First-principles data

Al1 Au1 (Pnma) | r²SCAN | average volume per atom 17.3 Å^3/atom
Au1 O4 V1 (Cc) | r²SCAN+rVV10 | E_hull 137 meV atom⁻¹ | atomization energy per atom 4.75 eV atom⁻¹ | ρ_calc 5.77 g cm⁻³ | DFT+SOC formation energy -1.412 eV atom⁻¹
As2 Mo1 Sc6 (P-62m) | r²SCAN | density of states at the Fermi energy 0.47 per eV per atom
(001)-oriented Ag3 Fe1 O8 V2 surface (C2/c), against: water | r²SCAN+U | surface semilocal ionization energy 5.83 eV | surface electron affinity (semilocal DFT) 4.04 eV